DFT results

## orthorhombic Rh₁₁MoTi₄ (Amm2), close pair
LDA results
remark: doubtful: it includes the strain energy of another functional's geometry
pair interaction energy (negative = attractive): 0.056 eV